Simulation summary

La3AuAl3Si2 in P-62m, hexagonal by r2SCAN => unit-cell volume (Z = 1) 204.6 Å³, volume per atom 22.73 Å³
Mg8Cd15GeS24 in P1 by r2SCANh => unit-cell volume (48 atoms) 1173 Å³, volume per atom 24.43 Å³
Ga3Al2N3Sb2 in Cm, monoclinic by r2SCAN => unit cell volume 350.5 Å³, number of atoms in the cell 20, volume per atom 17.53 Å³
Nb3Mo3Co7 in R3m, rhombohedral by LDA => conventional cell volume (hexagonal axes) 484.6 Å³, number of formula units Z 3, volume per atom 12.42 Å³
Ag2Pb3 in P63/mmc by PET-OMAD-S (machine-learned potential) => volume of the unit cell 262.4 Å³, number of atoms in the cell 10
Ta3Nb4 in I4/mmm, tetragonal by PET-OMAD-S (machine-learned potential) => conventional cell volume (Z = 2) 246.3 Å³, volume per atom 17.60 Å³
SnGe in F-43m by PBE => unit cell volume 239.8 Å³, number of atoms in the cell 8
MoWCrPdN in Pmmm, orthorhombic by r2SCAN => unit cell volume 64.28 Å³, number of atoms in the cell 5
HfTi2Ru3Al6 in Imm2, orthorhombic by r2SCAN => unit cell volume (Z = 2) 354.3 Å³
β-Yb2Si2O7 by r2SCAN => unit-cell volume (22 atoms) 278.3 Å³
Ge2Te5 in C2/m by vdW-DF-C09 => unit cell volume (Z = 2) 436.5 Å³
Sc4CdCu2Zn in R-3m, rhombohedral by PBEsol => conventional cell volume (hexagonal axes) 434.3 Å³, number of formula units Z 3
SnSi2 in P6/mmm by PBEsol (remark: doubtful: it relaxed to a cell whose proportions differ from the given one's by over 8%) => cell volume (Z = 1) 58.50 Å³
InGa2Al3As6 in P3m1, trigonal by PET-OMat-S (machine-learned potential) => volume of the unit cell 295.0 Å³, number of atoms in the cell 12, volume per atom 24.58 Å³
Sc2InGaN4 in Cmmm, orthorhombic by PET-OMat-S (machine-learned potential) => cell volume 185.0 Å³, number of formula units Z 2
Zr3Cu3SiGe2 in P-62m, hexagonal by PBEsol => volume of the conventional unit cell 140.5 Å³, number of formula units Z 1
In5P3Te3 in P2221, orthorhombic by r2SCAN+rVV10 => unit cell volume 659.6 Å³, number of formula units Z 2
CaGe2O5 in P-1, triclinic by PBEsol => volume of the conventional unit cell (16 atoms) 182.0 Å³
CsFe(OH)F3 in Pnma, orthorhombic by r2SCAN => conventional cell volume 398.2 Å³, number of atoms in the cell 28
AgFeV2O7 in P-1, triclinic by r2SCAN+U => conventional cell volume (Z = 2) 283.6 Å³
In3As2Sb in I-4m2, tetragonal by PBEsol => volume of the conventional unit cell 360.7 Å³, number of formula units Z 2
BaPbTi2O6 in P4/mmm by PBE => volume of the conventional unit cell (Z = 1) 127.2 Å³
C10H10Au2Cl2N2Se2 in P-1, triclinic by r2SCAN+rVV10 => unit cell volume (56 atoms) 747.4 Å³, volume per atom 13.35 Å³
Ga4NP2As in P3m1, trigonal by GFN1-xTB (tight binding) => cell volume V (Z = 2) 328.8 Å³, volume per atom 20.55 Å³
MnCo2O6 in C2/m, monoclinic by PBE+D3(BJ) => unit-cell volume (Z = 2) 186.4 Å³
GaN in P63/mmc, hexagonal by optB88-vdW => unit cell volume (Z = 2) 63.87 Å³
KSnBrI2 in P21/m, monoclinic by vdW-DF2 => cell volume V (Z = 2) 428.5 Å³
CaTiO3 in Amm2, orthorhombic by rev-vdW-DF2 => unit cell volume (10 atoms) 117.4 Å³
Cs2Ge2SiO7 in C2 by r2SCAN+rVV10 => conventional cell volume (Z = 2) 468.2 Å³
LaRh in P63/mmc, hexagonal by r2SCAN => cell volume (Z = 4) 239.2 Å³
C16H40As2N2Se6 in P-1 by r2SCAN+rVV10 => volume of the unit cell (66 atoms) 690.4 Å³
YCuSe2 in P2/m, monoclinic by PBEsol => unit-cell volume 177.3 Å³, number of atoms in the cell 8